r2SCAN+rVV10 gives HgIn4Te3 in P2/c an occupied Te 5s band centre relative to EF of -11.52 eV, a 5p-projected electron count per Te site in the occupied bands of 4.2 and an occupied Te 5p band centre relative to EF of -3.18 eV.